First-principles data

r2SCAN meta-GGA run on Hf2In16Sc3Rb17O40 [Pm, #6] finished: magnetic moment per formula unit = 0.00 μB
r2SCAN meta-GGA run on AuMg [I41/amd, #141] finished: net moment per formula unit = 0.00 μB
r2SCAN meta-GGA run on Hf3AuN2 [P63/mmc, #194] finished: magnetic moment = 0.00 μB per formula unit
r2SCAN meta-GGA run on NiThSb [F-43m, #216] finished: net magnetic moment = 0.00 μB/formula unit
r2SCAN meta-GGA run on CuCoVTiCa [P-3m1, #164] (remark: the magnetic order is undecided) finished: magnetic moment per formula unit = 0.00 μB
r2SCAN meta-GGA run on B2 TiCo finished: total moment μ_tot = 0.89 μB per formula unit
DFT (PBEsol) run on GaMn4Ge [Cmcm, #63] (remark: another spin order may be lower) finished: net magnetic moment = 7.02 μB/formula unit
r2SCAN meta-GGA run on Ta2As [P4/nmm, #129] finished: total magnetic moment per formula unit = 0.00 μB